- Y(SH)S in P21/m: DFT-r2SCAN unit cell volume 153.4 Å³, number of atoms in the cell 8
- Mg2Cd5Te2Se5 in Imm2: DFT-r2SCAN unit cell volume 831.9 Å³, number of formula units Z 2